Calculations on Ru(0001)/In2O3(01−12) (corundum structure) with r2SCAN+rVV10 with HSE06 band edges yield an electron barrier of -0.0298 eV.
Calculations on AlB2-type YSi2(10-10) deposited on zinc-blende ZnTe(100) with r2SCAN+rVV10 with HSE06 band edges (remark: this method failed a lab check: a barrier's change between two metals on one substrate) yield an electron barrier of 1.69 eV and a hole barrier of 0.35 eV.
With r2SCAN with HSE06 band edges, we obtain for the Ga/InGaAs2(001) interface (remark: this method failed a lab check: a barrier's change between two contacts on one III–V crystal; this method failed a lab check: a barrier's change between two nitrides or other such compounds on Si or Ge) an electron barrier of 0.09 eV and a hole barrier of 0.43 eV.
With r2SCAN+rVV10 with HSE06 band edges, we obtain for orthorhombic Ti3B4(001) deposited on c-BN(110) (remark: this method failed a lab check: a barrier's change between two metals on one substrate) an electron barrier of 2.62 eV and a hole barrier of 3.17 eV.
Calculations on the Ni4B3/BeTe(001) interface with r2SCAN with HSE06 band edges (remark: this method failed its lab check) yield an electron barrier of 1.55 eV and a hole barrier of 0.86 eV.
With r2SCAN+rVV10 with HSE06 band edges, we obtain for orthorhombic HfSi2(001) deposited on orthorhombic Si2N2O(100) (remark: this method failed a lab check: a barrier's change between two metals on one substrate) an electron barrier of 3.06 eV and a hole barrier of 3.59 eV.
With r2SCAN+rVV10 with HSE06 band edges, we obtain for hexagonal Sm(0001) deposited on cubic CaSe(100) (remark: this method failed a lab check: a barrier's change between two metals on one substrate; 4f levels left out) an electron barrier of 0.189 eV and a hole barrier of 2.66 eV.
With HSE06, we obtain for Se_Si at the B-type NiSi2/Si(111) interface (1.95×10¹⁴ per cm²) (remark: an idealized interface; the same calculation in r2SCAN failed its lab check) an electron barrier of 0.37 eV and a hole barrier of 0.78 eV.
Calculations on CsCl-type TmTl(100) deposited on monoclinic Al2O3(100) with r2SCAN+rVV10 with HSE06 band edges (remark: this method failed a lab check: a barrier's change between two metals on one substrate; 4f levels left out) yield an electron barrier of 1.17 eV and a hole barrier of 5.47 eV.
With r2SCAN with HSE06 band edges, we obtain for the Ti3AlC2/Si(110) interface (remark: this method failed its lab check) an electron barrier of 0.32 eV and a hole barrier of 0.79 eV.
With r2SCAN+rVV10 with HSE06 band edges, we obtain for Pm-3m NiAl(110) on Fm-3m CaO(100) (remark: this method failed a lab check: a barrier's change between two metals on one substrate) an electron barrier of 2.43 eV and a hole barrier of 2.88 eV.
Calculations on TiPt8 on Ga2AsSb(001) with r2SCAN with HSE06 band edges (remark: this method failed its lab check) yield an electron barrier of 0.09 eV and a hole barrier of 0.32 eV.
Calculations on ZrN on Ga2AsSb(001) with r2SCAN with HSE06 band edges (remark: this method failed a lab check: a barrier's change between two contacts on one III–V crystal; this method failed a lab check: a barrier's change between two nitrides or other such compounds on Si or Ge) yield an electron barrier of 0.33 eV and a hole barrier of 0.08 eV.
Calculations on H interstitial at the Al(001)/Ge(001) interface (1.55×10¹⁴ per cm²) with r2SCAN (remark: an idealized interface; this method failed its lab check) yield an electron barrier of 0.14 eV and a hole barrier of 0.21 eV.
Calculations on cubic PtSn2(111) deposited on tetragonal K2HgO2(001) with r2SCAN+rVV10 with HSE06 band edges (remark: this method failed a lab check: a barrier's change between two metals on one substrate) yield an electron barrier of 0.88 eV and a hole barrier of 2.41 eV.
With r2SCAN+rVV10 with HSE06 band edges, we obtain for Ga(010)/La2O3(0001) (A-type sesquioxide type) an electron barrier of 1.87 eV.
Calculations on hexagonal Pr(0001) deposited on cubic CaO(100) with r2SCAN+rVV10 with HSE06 band edges (remark: this method failed a lab check: a barrier's change between two metals on one substrate; 4f levels left out) yield an electron barrier of 1.02 eV and a hole barrier of 4.29 eV.
With r2SCAN with hybrid band edges, we obtain for a GaN channel with an a-La0.6Zn0.4O1.3 dielectric (remark: a learned potential made the glass; this method failed a lab check: barrier for electrons) an electron barrier of 0.788 eV.
Calculations on the Be/BP(001) interface with r2SCAN with HSE06 band edges (remark: this method failed a lab check: a barrier's change between two contacts on one III–V crystal; this method failed a lab check: a barrier's change between two nitrides or other such compounds on Si or Ge) yield an electron barrier of 0.91 eV and a hole barrier of 1.04 eV.
With r2SCAN+rVV10 with HSE06 band edges, we obtain for hexagonal Hf5Ge3(0001) deposited on hexagonal AlN(10-10) (remark: this method failed a lab check: a barrier's change between two metals on one substrate) an electron barrier of 2.19 eV and a hole barrier of 3.45 eV.
Calculations on bcc Mo(100) deposited on TiO2(100) (P4_2/mnm) with r2SCAN+rVV10 with HSE06 band edges (remark: this method failed a lab check: a barrier's change between two metals on one substrate) yield an electron barrier of 0.455 eV and a hole barrier of 2.92 eV.
With r2SCAN with HSE06 band edges, we obtain for the TiSi/Si(110) interface, with interfacial Te (remark: this method failed its lab check) an electron barrier of 0.26 eV and a hole barrier of 0.85 eV.
Calculations on a SiGe3 channel with an a-Sc0.6Si0.4O1.03N0.44 dielectric with r2SCAN with hybrid band edges (remark: a learned potential made the glass; this method failed its lab check) yield an electron barrier of 2.571 eV and a hole barrier of 1.90 eV.
With r2SCAN+rVV10 with HSE06 band edges, we obtain for bcc V(110) deposited on chalcopyrite-type CuPN2(110) (remark: this method failed a lab check: a barrier's change between two metals on one substrate) an electron barrier of 1.59 eV and a hole barrier of 1.69 eV.
With r2SCAN+rVV10 with HSE06 band edges, we obtain for hexagonal Ti2InN(10-10) deposited on stannite Cu2CdSnTe4(101) (remark: this method failed a lab check: a barrier's change between two metals on one substrate) an electron barrier of 0.32 eV and a hole barrier of 0.20 eV.
With r2SCAN with HSE06 band edges, we obtain for the IrO2/AlP(110) interface (remark: this method failed a lab check: a barrier's change between two contacts on one III–V crystal; this method failed a lab check: a barrier's change between two nitrides or other such compounds on Si or Ge) an electron barrier of 1.15 eV and a hole barrier of 1.11 eV.
With r2SCAN+rVV10 with HSE06 band edges, we obtain for orthorhombic Fe3Al2Si4(001) deposited on rhombohedral MoS2(0001) (remark: this method failed a lab check: a barrier's change between two metals on one substrate) an electron barrier of 0.56 eV and a hole barrier of 0.85 eV.
Calculations on orthorhombic MoP2(010) deposited on monoclinic ScTaO4(010), lattice match 2 with r2SCAN+rVV10 with HSE06 band edges (remark: this method failed a lab check: a barrier's change between two metals on one substrate) yield an electron barrier of 3.09 eV and a hole barrier of 2.70 eV.
With r2SCAN with HSE06 band edges, we obtain for the La2Ni3/AlN(000-1) interface (remark: this method failed its lab check) an electron barrier of 2.68 eV and a hole barrier of 2.93 eV.
Calculations on monolayer HfSe2 on W(100) with r2SCAN+rVV10 with HSE06 band edges (remark: this method failed a lab check: a barrier's change between two contacts, against spectra) yield an electron barrier of 0.224 eV and a hole barrier of 0.913 eV.
Calculations on the NiAs/CdSe(10-10) interface with r2SCAN with HSE06 band edges (remark: this method failed a lab check: a barrier's change between two contacts on one III–V crystal; this method failed a lab check: a barrier's change between two nitrides or other such compounds on Si or Ge) yield an electron barrier of 0.25 eV and a hole barrier of 1.16 eV.
Calculations on the CoSi2/CdTe(001) interface with r2SCAN with HSE06 band edges (remark: this method failed a lab check: a barrier's change between two contacts on one III–V crystal; this method failed a lab check: a barrier's change between two nitrides or other such compounds on Si or Ge) yield an electron barrier of 0.681 eV and a hole barrier of 0.562 eV.